When tetragonal AuMgPd (I4mm) is calculated with DFT-PBEsol, the cell volume (Z = 2) is 96.77 Å³.
When rhombohedral SeTeW (R3m) is calculated with DFT (LDA), the cell volume (hexagonal axes) is 195.4 Å³ and the number of atoms in the cell is 9.
When hexagonal B11Ti6Tl (P-6m2) is calculated with DFT (r2SCAN), the unit cell volume is 344.9 Å³ and the number of formula units Z is 2.
We ran MACE-MPA-0 (machine-learned potential) on monoclinic CdClIO2PbSr (Cm) and found that its volume of the conventional unit cell is 358.7 Å³ and its number of atoms in the cell is 14.